Q: What does r2SCAN give for Sn4AgSc2 (I4/mmm)?
A: The distance to the convex hull is 83 meV/atom, the cohesive energy is 3.76 eV atom⁻¹, the N(E_F) is 0.44 per eV per atom, the bare linear specific-heat coefficient γ_b is 7.21 mJ/(mol K²), the ρ_calc is 6.67 g/cm3 and the formation energy per atom including spin-orbit coupling is -0.334 eV atom⁻¹.

Task: estimate the r2SCAN result for AuY2Si3 (Fmmm).
Answer: distance to the convex hull 0.0 meV/atom, cohesive energy 5.12 eV atom⁻¹, N(E_F) 0.32 per eV per atom, bare linear specific-heat coefficient γ_b 4.50 mJ/(mol K²), ρ_calc 6.41 g/cm3 and formation energy per atom including spin-orbit coupling -0.864 eV atom⁻¹

Q: What does r2SCAN give for BiIn2MoO8 (Cmmm)?
A: The distance to the convex hull is 104 meV/atom, the cohesive energy is 4.64 eV atom⁻¹, the N(E_F) is 0.13 per eV per atom, the bare linear specific-heat coefficient γ_b is 3.6 mJ/(mol K²), the ρ_calc is 7.09 g/cm3 and the formation energy per atom including spin-orbit coupling is -1.644 eV atom⁻¹.

Task: estimate the r2SCAN result for RhCaN (P42/mmc).
Answer: distance to the convex hull 0.0 meV/atom, cohesive energy 4.82 eV atom⁻¹, N(E_F) 0.42 per eV per atom, bare linear specific-heat coefficient γ_b 2.97 mJ/(mol K²) and ρ_calc 5.39 g/cm3